First-principles data

Task: estimate the MACE-MPA-0 (machine-learned potential) result for SbTeY2 (Imma).
Answer: conventional cell volume 950.5 Å³ and number of atoms in the cell 32

Task: estimate the DFT (r2SCAN) result for GeO6PbTe (P312).
Answer: unit cell volume (9 atoms) 123.5 Å³

Task: estimate the rev-vdW-DF2 result for CNZr2 (R-3m).
Answer: unit-cell volume (hexagonal axes) 149.6 Å³ and number of formula units Z 3

Task: estimate the DFT (r2SCAN) result for HfO4Sn (P2_1/c).
Answer: volume of the unit cell 147.6 Å³ and number of formula units Z 2

Q: What does DFT (PBEsol) give for AsCsP2Zn4 (P4/mmm)?
A: The unit cell volume is 170.6 Å³ and the number of atoms in the cell is 8.

Q: What does HISS give for Al7NP3As3 (R3m)?
A: The volume of the conventional unit cell (hexagonal axes, Z = 3) is 829.0 Å³.

Task: estimate the PET-OMAD-S (machine-learned potential) result for Au2InSn4 (R-3m).
Answer: volume of the unit cell (hexagonal axes, 21 atoms) 528.1 Å³

Q: What does DFT (PBEsol) give for ordered Pb3P0.5As1.5 (R-3m)?
A: The cell volume V (hexagonal axes, 30 atoms) is 965.7 Å³.

Q: What does r²SCAN+D3(BJ)-ATM give for NaIrS2 (R-3m)?
A: The unit cell volume (hexagonal axes, Z = 3) is 209.5 Å³.

Task: estimate the r²SCAN+rVV10 result for Ca2NaO4Sc (Cmmm).
Answer: conventional cell volume 202.6 Å³ and number of atoms in the cell 16

Q: What does r²SCAN+rVV10+SOC give for HfSn2 (I4/mmm)?
A: The cell volume is 133.4 Å³ and the number of formula units Z is 2.

Q: What does PET-OMat-S (machine-learned potential) give for Ag3IrSr4 (R-3m)?
A: The unit cell volume (hexagonal axes, 24 atoms) is 679.5 Å³.